DFT results

According to HSE06, CdNi2Cl6 (P-31m, no. 162) has a size of the largest magnetic moment inside any nickel atomic sphere of 1.69 μB.

At the LDA level, TlIn7Te4 (Cm) (remark: doubtful: it includes the strain energy of another functional's geometry) shows a ΔE_mix vs. P63/mmc In2Te and P63/mmc Tl2Te of 2.168 meV per atom.

At the r²SCAN level, Sr2Ag2Au (C2/m, no. 12) (remark: metallic, and in good metals electrons carry most of the heat) shows a Pugh's ductility index (B/G) of 2.29, a speed of sound (longitudinal) of 2.92 km s⁻¹, a transverse acoustic velocity of 1.54 km s⁻¹, a Debye sound velocity vD of 1.72 km s⁻¹, a Debye temperature (ΘD) of 169 K and a lower limit of lattice thermal conductivity of 0.36 W/m-K.

At the r²SCAN level, Cr2Mn4GeSiC2 (Amm2, no. 38) shows a net spin moment of 0.00 μB per atom.

At the r2SCAN+rVV10 level, AgPdTe4 (P2/m) shows a CIE L* of 89, a redness (a*) of 0.00, a CIELAB b* of 1 and a C* (CIELAB color) of 1.

According to r2SCAN+rVV10, K2Na2NpS4 (C2/m, no. 12) has a Na quadrupolar coupling constant CQ (absolute value) of 2.20 MHz and a highest NQR transition frequency for Na of 1.23 MHz.

According to GGA-PBEsol, perovskite SrFeO3 has a room-temperature resistivity of 21.0 micro-ohm cm. Experiment gives it a resistivity of 1000 μΩ cm (cubic perovskite, 298 K).

At the r²SCAN level, Na3LiZnTeO6 (C2, no. 5) shows an electron effective mass m* of 0.44 m_e.

According to r²SCAN, Ag3ZnAl2 (Imma, no. 74) has an unscreened Drude plasma energy of 7.03 eV, a smallest principal Drude plasma energy ħω_p of 6.45 eV, an energy of the lowest-lying plasmon of 11.17 eV, a plasmonic figure of merit −ε′/ε″ at 633 nm of 1.1, a total solar absorptance of an opaque surface of 22 % and a visible transmittance T_vis at a film thickness of 10 nm of 22 %.

According to r2SCAN with HSE06 band edges, FeSb on amorphous HfSiO4 (remark: a learned potential made the glass; doubtful) has a p-type Schottky barrier height of 3.981 eV.

At the HSE06 + spin-orbit coupling level, electrons as charge carriers in NaC3H2O3N3·H2O (P-1, no. 2) (remark: The electrons are so heavy that they may hop rather than move in bands, which the calculation assumes) shows a thermopower at 300 K for a doping level of 1e+18 cm⁻³ of -687 μV/K, a thermopower at 300 K for a doping level of 1e+19 cm⁻³ of -489 μV/K, a thermopower at 300 K for a doping level of 1e+20 cm⁻³ of -290 μV/K and a thermopower at 300 K for a doping level of 1e+21 cm⁻³ of -88 μV/K.

According to r²SCAN, FeSi4P4 (P1) (remark: signs depend on the cell's orientation) has a SHG coefficient d23 of -6.97 pm/V, a SHG coefficient d31 of -6.57 pm/V, a SHG coefficient d12 of -3.15 pm/V and a SHG coefficient d13 of 0.74 pm/V.

According to r2SCAN+rVV10, AuBi (P6_3/mmc, no. 194) has a zz component of the Bi electric-field-gradient tensor in its principal axis system of -7.93 ×10²¹ V/m², a η of the EFG at Bi of 0.00, a Bi quadrupolar coupling constant CQ (absolute value) of 80.9 MHz and a highest NQR transition frequency for Bi of 13.5 MHz.

At the r2SCAN+rVV10 level, BaSrSiS4 (P21/m) (at 300 K) shows a phonon frequency at 50% of cumulative κ_lat (grain size 100 nm) of 52 1/cm and a phonon frequency at 90% of cumulative κ_lat (grain size 100 nm) of 232 1/cm.

According to r2SCAN+rVV10, PbFI on InSe has an Eb of 10.3 meV/Å², a d_interlayer of 3.63 Å and an interface dipole Δ of -0.0538 eV.

At the r2SCAN, corrected for spin-orbit coupling level, A15 V3Ir (Pm-3n) shows a ΔHf of -0.57 eV atom⁻¹.

At the r²SCAN level, Cs3ZrOF5 (I4mm, no. 107) shows an effective mass of conduction electrons within the a–b plane of 0.52 m_e and an electron effective mass along the c axis of 0.46 m_e.

At the HSE06 level, a S-on-O substitution in amorphous O0.75W0.25 (mean across sites) (remark: this method failed its lab check; a learned potential made the glass; the carrier often lies away from the defect) shows a trap level Et − Ev (0/-1) of 3.40 eV and a trap depth Ec − Et (0/-1) of 0.36 eV.

According to r²SCAN, ScCu4ZnAl2 (R-3m) has a Zn quadrupolar coupling constant CQ (absolute value) of 0.216 MHz, a highest NQR transition frequency for Zn of 0.065 MHz, a zz component of the Al electric-field-gradient tensor in its principal axis system of 1.73 ×10²¹ V/m², a η of the EFG at Al of 0.00, an Al quadrupolar coupling constant CQ (absolute value) of 6.12 MHz and a highest NQR transition frequency for Al of 1.84 MHz.

According to r²SCAN, Mg2NiIn (P63/mmc) has a Ni quadrupolar coupling constant CQ (absolute value) of 1.80 MHz, a highest NQR transition frequency for Ni of 0.898 MHz, a zz component of the In electric-field-gradient tensor in its principal axis system of 22.7 ×10²¹ V/m², a η of the EFG at In of 0.00, an In quadrupolar coupling constant CQ (absolute value) of 423 MHz and a highest NQR transition frequency for In of 70.5 MHz.

At the r2SCAN with HSE06 band edges level, a F-on-O substitution in SiO2 (I-42d, no. 122) (remark: further charges may be stable) shows a trap level Et − Ev (+1/-1) of 5.20 eV and a trap depth Ec − Et (+1/-1) of 2.51 eV.

At the r2SCAN with HSE06 band edges level, a N-on-S substitution in roquesite (CuInS2) (remark: further charges may be stable) shows a number of unpaired electrons per defect of charge 0 of 1 and a number of unpaired electrons per defect of charge -1 of 0.00.

According to r²SCAN, LaYIr2B2N2 (P4mm, no. 99) has a ΔHf of -1.25 eV atom⁻¹.

According to r²SCAN, La3BiO7 (Cmcm, no. 63) (absolute temperature 300 K) has a lattice thermal conductivity κL in the a direction of 2.5 W/m-K, a LTC along the b-axis of 3.3 W/m-K and a c-axis lattice thermal conductivity of 4.2 W/m-K.

According to r2SCAN with HSE06 band edges, the Ca vacancy in Ca2ZrO4 (Pbam, no. 55) (remark: further charges may be stable) has an emission FWHM at 300 K for electron capture in charge state -1 of 0.67 eV.

According to r²SCAN, Hf6RuIn2 (P-62m, no. 189) has an In quadrupolar coupling constant CQ (absolute value) of 306 MHz and a highest NQR transition frequency for In of 51.0 MHz.

At the GGA-PBEsol level, Cr2Co3Sn2 (R3m) (-1% biaxial strain in the (0001) plane) shows an electronic DOS in a window of about ±0.2 eV centered on the Fermi energy of 1.043 states/eV per atom, a spin polarization near the Fermi level of 92.99 %, a max. atomic spin moment ms of 2.449 μB, an energy difference ΔE with respect to the unstrained lattice of 2.988 meV per atom and a mean in-plane stress σ∥ (positive = tensile) of -3.337 GPa.

According to r²SCAN, hexagonal La2O3 (P-3m1) has a bulk modulus of 122 GPa. In the lab, it shows a bulk modulus of 113 GPa (A-type hexagonal).

According to HSE06 + spin-orbit coupling, valence-band holes in Ba3In2O5Cl2 (I4/mmm, no. 139) has a thermopower at 300 K for a doping level of 1e+18 cm⁻³ of 553 μV/K, a thermopower at 300 K for a doping level of 1e+19 cm⁻³ of 355 μV/K, a thermopower at 300 K for a doping level of 1e+20 cm⁻³ of 159 μV/K and a thermopower at 300 K for a doping level of 1e+21 cm⁻³ of 23 μV/K.

According to r²SCAN, the 151Eu nuclear gamma resonance (NGR) spectrum of K4EuSi3O9 (Ama2, no. 40) has an isomer shift at Eu nuclei (EuF3 standard) of -13.6 mm/s, a signed quadrupole coupling constant (QCC) of Eu of -12.96 mm/s, a zz component of the Eu electric-field-gradient tensor in its principal axis system of -10.3 ×10²¹ V/m² and a η of the EFG at Eu of 0.29.

At the r2SCAN+rVV10 shifted to the HSE06 gap level, C10H8N4O3S (P2_1, no. 4) shows an energy at which direct absorption first reaches 1 per micrometre of 4.39 eV, a theoretical blueshift of the absorption onset from the bandgap of 0.14 eV, an energy at which direct absorption first reaches 10 per micrometre of 4.40 eV, an optical absorption coefficient for vertical transitions at a wavelength of 589 nm of 0.00 per μm and a photovoltaic efficiency limit of a 0.5 μm film from direct optical transitions of 0.0 %.

According to r2SCAN+U, CeU4O10 (I4/mmm) has an unsigned on-site spin magnetic moment (Ce, w/ SOC) of 0.54 μB, an unsigned on-site spin magnetic moment (U, w/ SOC) of 1.50 μB and a total ms (with SOC) of 7.47 μB per formula unit.